First-principles data

monoclinic Ac₃Si₂S₈I (C2/c, no. 15), antisite iodine on the sulfur sublattice, site 8f at 0.07 0.15 0.54, in the growth that favours it most / r2SCAN+rVV10 with HSE06 band edges / formation energy (charge +1, Fermi level at VBM) -1.00 eV / formation energy (charge 0, Fermi level at VBM) 1.68 eV / formation energy (charge -1, Fermi level at VBM) 4.05 eV
triclinic scandium(III) sulfide (P1̄, no. 2) / r2SCAN / ratio of bulk to shear moduli (K/G) 1.54 / longitudinal sound velocity 6.44 km/s / v_t 3.80 km/s / average elastic wave velocity v_m 4.21 km/s / θ_D 451 K / κ_min 1.0 W/mK
monoclinic Pd₂Sr₂Sb (C2/c, no. 15) / r2SCAN+rVV10 / D(E_F) with spin-orbit interaction 0.40 per eV per atom
half-Heusler PdZrGe / AM05 / single-crystal elastic constant C44 75.38 GPa / Voigt-Reuss-Hill Poisson ratio ν_VRH 0.318 / longitudinal sound speed in the polycrystalline material 5.296 km/s / polycrystalline transverse sound velocity 2.736 km/s / Debye temperature from elastic constants 343.0 K